{"compound": "CdBeS2", "space_group": "Pna21", "system": "S on Cd's site", "method": "r2SCAN with HSE06 band edges", "ZPL energy for hole capture by the -1 charge state [eV]": 1.92, "E_rel (h⁺ capture at q = -1) [eV]": 0.77, "average phonon energy ⟨ħω⟩ for hole trapping at a defect of charge -1 [meV]": 29, "lower bound on the HR factor for hole capture at charge -1": 26.7, "classical NMP hole-capture barrier (initial charge state -1) [eV]": 0.43, "Eem (radiative h⁺ capture, initial charge -1) [eV]": 1.15}
{"compound": "scheelite-type yttrium orthovanadate", "system": "Cl-for-O substitution", "method": "r2SCAN with HSE06 band edges", "remark": "further charges may be stable", "ZPL energy for hole capture by the 0 charge state [eV]": 2.92, "E_rel (h⁺ capture at q = 0) [eV]": 0.84, "average phonon energy ⟨ħω⟩ for hole trapping at a defect of charge 0 [meV]": 82, "lower bound on the HR factor for hole capture at charge 0": 10.3, "Eem (radiative h⁺ capture, initial charge 0) [eV]": 2.08}
{"compound": "Ga4 S7 Sn1", "space_group": "#7", "system": "F-for-S substitution, site 2a at 0.36 0.42 0.69", "method": "r2SCAN with HSE06 band edges", "remark": "further charges may be stable", "ZPL energy for hole capture by the -1 charge state [eV]": 1.80, "E_rel (h⁺ capture at q = -1) [eV]": 1.49}
{"compound": "cubic gallium arsenide", "system": "As antisite on the Ga site", "method": "DD-RSH-CAM", "ZPL energy for hole capture by the 0 charge state [eV]": 0.91, "E_rel (h⁺ capture at q = 0) [eV]": 0.19, "average phonon energy ⟨ħω⟩ for hole trapping at a defect of charge 0 [meV]": 26, "lower bound on the HR factor for hole capture at charge 0": 7.4, "classical NMP hole-capture barrier (initial charge state 0) [eV]": 0.69, "Eem (radiative h⁺ capture, initial charge 0) [eV]": 0.72}
{"compound": "O6 Sc3 Y1", "space_group": "#206", "system": "Zr-for-Y substitution", "method": "r2SCAN with HSE06 band edges", "ZPL energy for hole capture by the 0 charge state [eV]": 4.83, "E_rel (h⁺ capture at q = 0) [eV]": 0.94, "average phonon energy ⟨ħω⟩ for hole trapping at a defect of charge 0 [meV]": 69, "lower bound on the HR factor for hole capture at charge 0": 13.6, "classical NMP hole-capture barrier (initial charge state 0) [eV]": 4.02, "Eem (radiative h⁺ capture, initial charge 0) [eV]": 3.89}
{"compound": "Bi3 Sb1 Te6", "space_group": "#11", "system": "Te vacancy defect, site 2e at 0.75 0.25 0.22", "method": "r2SCAN+rVV10 with HSE06 band edges", "remark": "further charges may be stable", "ZPL of the conduction-band-to-defect transition (initial charge state +1) [eV]": 0.59, "reorganisation energy λ for electron capture by a centre of charge +1 [eV]": 0.27, "mean phonon energy ħω for electron capture at q = +1 [meV]": 9, "S (Huang–Rhys, lower bound) for e⁻ capture at q = +1": 30.1, "classical barrier for electron capture by multiphonon emission at a center of charge +1 [eV]": 0.09, "free-to-bound emission peak (radiative electron capture, initial q = +1) [eV]": 0.32}
{"compound": "orthorhombic calcium silicon nitride", "system": "C-for-N substitution, site 8c at 0.15 0.72 0.04", "method": "r2SCAN with HSE06 band edges", "ZPL of the conduction-band-to-defect transition (initial charge state 0) [eV]": 2.90, "reorganisation energy λ for electron capture by a centre of charge 0 [eV]": 0.85, "mean phonon energy ħω for electron capture at q = 0 [meV]": 76, "S (Huang–Rhys, lower bound) for e⁻ capture at q = 0": 11.2, "classical barrier for electron capture by multiphonon emission at a center of charge 0 [eV]": 1.24, "free-to-bound emission peak (radiative electron capture, initial q = 0) [eV]": 2.05}
{"compound": "olivine-type Ca₂SiSe₄", "system": "F-for-Se substitution, site 4c at 0.41 0.25 0.25", "method": "r2SCAN+rVV10 with HSE06 band edges", "remark": "further charges may be stable", "ZPL energy for hole capture by the -1 charge state [eV]": 1.94, "E_rel (h⁺ capture at q = -1) [eV]": 0.84, "average phonon energy ⟨ħω⟩ for hole trapping at a defect of charge -1 [meV]": 31, "lower bound on the HR factor for hole capture at charge -1": 27.3, "classical NMP hole-capture barrier (initial charge state -1) [eV]": 0.35, "Eem (radiative h⁺ capture, initial charge -1) [eV]": 1.09}
{"compound": "SiS₂ (silicon disulfide)", "space_group": "#14", "system": "F-for-S substitution, site 4e at 0.25 0.14 0.49", "method": "r2SCAN+rVV10 with HSE06 band edges", "ZPL energy for hole capture by the 0 charge state [eV]": 2.12, "E_rel (h⁺ capture at q = 0) [eV]": 1.07, "average phonon energy ⟨ħω⟩ for hole trapping at a defect of charge 0 [meV]": 32, "lower bound on the HR factor for hole capture at charge 0": 32.9, "classical NMP hole-capture barrier (initial charge state 0) [eV]": 0.26, "Eem (radiative h⁺ capture, initial charge 0) [eV]": 1.05}
{"compound": "Mg2C", "space_group": "Fm-3m", "system": "Ni on Mg's site", "method": "r2SCAN with HSE06 band edges", "remark": "further charges may be stable", "ZPL of the conduction-band-to-defect transition (initial charge state 0) [eV]": 0.71, "reorganisation energy λ for electron capture by a centre of charge 0 [eV]": 0.61, "mean phonon energy ħω for electron capture at q = 0 [meV]": 42, "classical barrier for electron capture by multiphonon emission at a center of charge 0 [eV]": 0.00}
{"compound": "HfW₂O₈ (hafnium tungstate)", "space_group": "#198", "system": "native O interstitial", "method": "r2SCAN with HSE06 band edges", "ZPL of the conduction-band-to-defect transition (initial charge state -1) [eV]": 3.01, "reorganisation energy λ for electron capture by a centre of charge -1 [eV]": 1.63, "mean phonon energy ħω for electron capture at q = -1 [meV]": 56, "S (Huang–Rhys, lower bound) for e⁻ capture at q = -1": 29.3, "classical barrier for electron capture by multiphonon emission at a center of charge -1 [eV]": 0.29, "free-to-bound emission peak (radiative electron capture, initial q = -1) [eV]": 1.37}
{"compound": "zinc-blende ZnSe", "space_group": "F-43m", "system": "Cu on Zn's site", "method": "r2SCAN with HSE06 band edges", "remark": "further charges may be stable", "ZPL of the conduction-band-to-defect transition (initial charge state 0) [eV]": 1.29, "reorganisation energy λ for electron capture by a centre of charge 0 [eV]": 0.22, "mean phonon energy ħω for electron capture at q = 0 [meV]": 21, "S (Huang–Rhys, lower bound) for e⁻ capture at q = 0": 10.1, "classical barrier for electron capture by multiphonon emission at a center of charge 0 [eV]": 1.34, "free-to-bound emission peak (radiative electron capture, initial q = 0) [eV]": 1.08}
{"compound": "Mg1 Se8 Zn7", "space_group": "#216", "system": "Zn antisite on the Se site, site 16e at 0.63 0.63 0.63", "method": "HSE", "ZPL energy for hole capture by the +1 charge state [eV]": 1.52, "E_rel (h⁺ capture at q = +1) [eV]": 0.59, "average phonon energy ⟨ħω⟩ for hole trapping at a defect of charge +1 [meV]": 18, "lower bound on the HR factor for hole capture at charge +1": 33.7, "classical NMP hole-capture barrier (initial charge state +1) [eV]": 0.36, "Eem (radiative h⁺ capture, initial charge +1) [eV]": 0.93}
{"compound": "GaSe (gallium selenide)", "space_group": "#12", "system": "N-for-Se substitution, site 4i at 0.34 0 0.32", "method": "r2SCAN+rVV10 with HSE06 band edges", "ZPL of the conduction-band-to-defect transition (initial charge state 0) [eV]": 1.56, "reorganisation energy λ for electron capture by a centre of charge 0 [eV]": 0.28, "mean phonon energy ħω for electron capture at q = 0 [meV]": 28, "S (Huang–Rhys, lower bound) for e⁻ capture at q = 0": 9.9, "classical barrier for electron capture by multiphonon emission at a center of charge 0 [eV]": 1.47, "free-to-bound emission peak (radiative electron capture, initial q = 0) [eV]": 1.28}
{"compound": "O20 Sn9 Ti1", "space_group": "#12", "system": "H interstitial", "method": "r2SCAN with HSE06 band edges", "remark": "further charges may be stable", "ZPL energy for hole capture by the 0 charge state [eV]": 2.83, "E_rel (h⁺ capture at q = 0) [eV]": 0.77, "average phonon energy ⟨ħω⟩ for hole trapping at a defect of charge 0 [meV]": 76, "lower bound on the HR factor for hole capture at charge 0": 10.0, "classical NMP hole-capture barrier (initial charge state 0) [eV]": 1.39, "Eem (radiative h⁺ capture, initial charge 0) [eV]": 2.06}
{"compound": "ThNI", "space_group": "P4/nmm", "system": "interstitial N", "method": "r2SCAN+rVV10 with HSE06 band edges", "ZPL of the conduction-band-to-defect transition (initial charge state 0) [eV]": 2.37, "reorganisation energy λ for electron capture by a centre of charge 0 [eV]": 0.77, "mean phonon energy ħω for electron capture at q = 0 [meV]": 57, "S (Huang–Rhys, lower bound) for e⁻ capture at q = 0": 13.4, "classical barrier for electron capture by multiphonon emission at a center of charge 0 [eV]": 0.83, "free-to-bound emission peak (radiative electron capture, initial q = 0) [eV]": 1.60}
{"compound": "Ca4 Nb2 O9", "space_group": "#14", "system": "Sm-for-Ca substitution, site 4e at 0.29 0.5 0.77", "method": "r2SCAN with HSE06 band edges", "remark": "further charges may be stable", "ZPL energy for hole capture by the 0 charge state [eV]": 4.35, "E_rel (h⁺ capture at q = 0) [eV]": 0.86, "average phonon energy ⟨ħω⟩ for hole trapping at a defect of charge 0 [meV]": 80, "lower bound on the HR factor for hole capture at charge 0": 10.7, "classical NMP hole-capture barrier (initial charge state 0) [eV]": 3.57, "Eem (radiative h⁺ capture, initial charge 0) [eV]": 3.49}
{"compound": "Cu1 Ga1 O3 S1 Sr2", "space_group": "#129", "system": "N-for-O substitution, site 4f at 0.75 0.25 0.29", "method": "r2SCAN with HSE06 band edges", "remark": "further charges may be stable", "ZPL of the conduction-band-to-defect transition (initial charge state 0) [eV]": 1.53, "reorganisation energy λ for electron capture by a centre of charge 0 [eV]": 0.70, "mean phonon energy ħω for electron capture at q = 0 [meV]": 51, "S (Huang–Rhys, lower bound) for e⁻ capture at q = 0": 13.9, "classical barrier for electron capture by multiphonon emission at a center of charge 0 [eV]": 0.24, "free-to-bound emission peak (radiative electron capture, initial q = 0) [eV]": 0.83}
{"compound": "arsenopyrite-type FeSbS", "system": "P-for-S substitution", "method": "r2SCAN with HSE06 band edges", "ZPL of the conduction-band-to-defect transition (initial charge state 0) [eV]": 0.72, "reorganisation energy λ for electron capture by a centre of charge 0 [eV]": 0.20, "mean phonon energy ħω for electron capture at q = 0 [meV]": 38, "S (Huang–Rhys, lower bound) for e⁻ capture at q = 0": 5.3, "classical barrier for electron capture by multiphonon emission at a center of charge 0 [eV]": 0.34, "free-to-bound emission peak (radiative electron capture, initial q = 0) [eV]": 0.52}
{"compound": "B1 strontium selenide", "system": "H interstitial", "method": "r2SCAN+rVV10 with HSE06 band edges", "ZPL of the conduction-band-to-defect transition (initial charge state 0) [eV]": 1.67, "reorganisation energy λ for electron capture by a centre of charge 0 [eV]": 0.78, "mean phonon energy ħω for electron capture at q = 0 [meV]": 18, "S (Huang–Rhys, lower bound) for e⁻ capture at q = 0": 43.8, "classical barrier for electron capture by multiphonon emission at a center of charge 0 [eV]": 0.26, "free-to-bound emission peak (radiative electron capture, initial q = 0) [eV]": 0.89}
{"compound": "K1 Na1 Nd1 O5 Ta1", "space_group": "#129", "system": "O vacancy defect, site 8j at 0.02 0.02 0.67", "method": "r2SCAN with HSE06 band edges", "remark": "further charges may be stable", "ZPL energy for hole capture by the +1 charge state [eV]": 3.62, "E_rel (h⁺ capture at q = +1) [eV]": 1.83, "average phonon energy ⟨ħω⟩ for hole trapping at a defect of charge +1 [meV]": 42, "lower bound on the HR factor for hole capture at charge +1": 43.2, "classical NMP hole-capture barrier (initial charge state +1) [eV]": 0.44, "Eem (radiative h⁺ capture, initial charge +1) [eV]": 1.79}
{"compound": "wurtzite aluminum nitride", "space_group": "#186", "system": "Ce-for-Al substitution", "method": "HSE", "ZPL of the conduction-band-to-defect transition (initial charge state +1) [eV]": 3.03, "reorganisation energy λ for electron capture by a centre of charge +1 [eV]": 0.68, "mean phonon energy ħω for electron capture at q = +1 [meV]": 90, "S (Huang–Rhys, lower bound) for e⁻ capture at q = +1": 7.6, "classical barrier for electron capture by multiphonon emission at a center of charge +1 [eV]": 2.01, "free-to-bound emission peak (radiative electron capture, initial q = +1) [eV]": 2.35}
{"compound": "V₂O₅ (vanadium(V) oxide)", "space_group": "#63", "system": "Ti-for-vanadium substitution", "method": "r2SCAN+rVV10 with HSE06 band edges", "ZPL of the conduction-band-to-defect transition (initial charge state 0) [eV]": 1.91, "reorganisation energy λ for electron capture by a centre of charge 0 [eV]": 1.25, "mean phonon energy ħω for electron capture at q = 0 [meV]": 75, "S (Huang–Rhys, lower bound) for e⁻ capture at q = 0": 16.5, "classical barrier for electron capture by multiphonon emission at a center of charge 0 [eV]": 0.09}
{"compound": "Al₂Se₃ (aluminum selenide)", "space_group": "#9", "system": "Al antisite on the Se site, site 4a at 0.15 0.25 0.89", "method": "r2SCAN+rVV10 with HSE06 band edges", "remark": "further charges may be stable", "ZPL energy for hole capture by the -1 charge state [eV]": 1.64, "E_rel (h⁺ capture at q = -1) [eV]": 0.41, "average phonon energy ⟨ħω⟩ for hole trapping at a defect of charge -1 [meV]": 36, "lower bound on the HR factor for hole capture at charge -1": 11.3, "classical NMP hole-capture barrier (initial charge state -1) [eV]": 0.93, "Eem (radiative h⁺ capture, initial charge -1) [eV]": 1.23}
{"compound": "MgCN₂ (magnesium cyanamide)", "space_group": "#194", "system": "Dy-for-Mg substitution", "method": "r2SCAN with HSE06 band edges", "remark": "further charges may be stable", "ZPL energy for hole capture by the -1 charge state [eV]": 3.80, "E_rel (h⁺ capture at q = -1) [eV]": 1.52, "average phonon energy ⟨ħω⟩ for hole trapping at a defect of charge -1 [meV]": 91, "lower bound on the HR factor for hole capture at charge -1": 16.8, "classical NMP hole-capture barrier (initial charge state -1) [eV]": 0.85, "Eem (radiative h⁺ capture, initial charge -1) [eV]": 2.28}
{"compound": "zinc-blende ZnS", "space_group": "#216", "system": "S vacancy defect", "method": "r2SCAN with HSE06 band edges", "ZPL energy for hole capture by the +1 charge state [eV]": 1.99, "E_rel (h⁺ capture at q = +1) [eV]": 1.19, "average phonon energy ⟨ħω⟩ for hole trapping at a defect of charge +1 [meV]": 17, "lower bound on the HR factor for hole capture at charge +1": 71.7, "classical NMP hole-capture barrier (initial charge state +1) [eV]": 0.13, "Eem (radiative h⁺ capture, initial charge +1) [eV]": 0.80}
{"compound": "Cl3 I2 Ta1", "space_group": "#2", "system": "W-for-Ta substitution", "method": "r2SCAN+rVV10 with HSE06 band edges", "ZPL of the conduction-band-to-defect transition (initial charge state +1) [eV]": 1.68, "reorganisation energy λ for electron capture by a centre of charge +1 [eV]": 0.25, "mean phonon energy ħω for electron capture at q = +1 [meV]": 25, "S (Huang–Rhys, lower bound) for e⁻ capture at q = +1": 9.9, "classical barrier for electron capture by multiphonon emission at a center of charge +1 [eV]": 2.10, "free-to-bound emission peak (radiative electron capture, initial q = +1) [eV]": 1.44}
{"compound": "BaTe₃ (barium tritelluride)", "space_group": "#113", "system": "H interstitial", "method": "r2SCAN+rVV10 with HSE06 band edges", "remark": "further charges may be stable", "ZPL energy for hole capture by the -1 charge state [eV]": 0.87, "E_rel (h⁺ capture at q = -1) [eV]": 0.25, "average phonon energy ⟨ħω⟩ for hole trapping at a defect of charge -1 [meV]": 33, "classical NMP hole-capture barrier (initial charge state -1) [eV]": 0.39, "Eem (radiative h⁺ capture, initial charge -1) [eV]": 0.62, "emission FWHM at 300 K for hole capture in charge state -1 [eV]": 0.28}
{"compound": "Cd3BeS4", "space_group": "I-42m", "system": "Li on Cd's site, site 2a at 0 0 0", "method": "r2SCAN with HSE06 band edges", "ZPL of the conduction-band-to-defect transition (initial charge state 0) [eV]": 2.24, "reorganisation energy λ for electron capture by a centre of charge 0 [eV]": 0.56, "mean phonon energy ħω for electron capture at q = 0 [meV]": 33, "S (Huang–Rhys, lower bound) for e⁻ capture at q = 0": 17.2, "classical barrier for electron capture by multiphonon emission at a center of charge 0 [eV]": 1.25, "free-to-bound emission peak (radiative electron capture, initial q = 0) [eV]": 1.68}
{"compound": "Ba1 O2 Se2 Sr1 Zn2", "space_group": "#156", "system": "Cr-for-Zn substitution, site 1c at 2/3 1/3 0.77", "method": "r2SCAN with HSE06 band edges", "remark": "further charges may be stable", "ZPL energy for hole capture by the 0 charge state [eV]": 1.59, "E_rel (h⁺ capture at q = 0) [eV]": 0.63, "average phonon energy ⟨ħω⟩ for hole trapping at a defect of charge 0 [meV]": 46, "lower bound on the HR factor for hole capture at charge 0": 13.8, "classical NMP hole-capture barrier (initial charge state 0) [eV]": 0.36, "Eem (radiative h⁺ capture, initial charge 0) [eV]": 0.96}
{"compound": "Mg3CdTe4", "space_group": "P-4m2", "system": "Li on Mg's site, site 2f at 0.5 0.5 0.25", "method": "r2SCAN+rVV10 with HSE06 band edges", "remark": "further charges may be stable", "ZPL of the conduction-band-to-defect transition (initial charge state 0) [eV]": 2.22, "reorganisation energy λ for electron capture by a centre of charge 0 [eV]": 0.46, "mean phonon energy ħω for electron capture at q = 0 [meV]": 21, "S (Huang–Rhys, lower bound) for e⁻ capture at q = 0": 21.4, "classical barrier for electron capture by multiphonon emission at a center of charge 0 [eV]": 1.70, "free-to-bound emission peak (radiative electron capture, initial q = 0) [eV]": 1.76}
{"compound": "Zn2GeSiN4", "space_group": "I-4", "system": "Si vacancy", "method": "r2SCAN with HSE06 band edges", "remark": "further charges may be stable", "ZPL energy for hole capture by the 0 charge state [eV]": 2.05, "E_rel (h⁺ capture at q = 0) [eV]": 0.62, "average phonon energy ⟨ħω⟩ for hole trapping at a defect of charge 0 [meV]": 65, "lower bound on the HR factor for hole capture at charge 0": 9.6, "classical NMP hole-capture barrier (initial charge state 0) [eV]": 0.82, "Eem (radiative h⁺ capture, initial charge 0) [eV]": 1.43}